Calculated properties

Mg2IrIn [#194]
functional: r2SCAN
unit cell volume: 153.4 Å³
number of atoms in the cell: 8
volume per atom: 19.18 Å³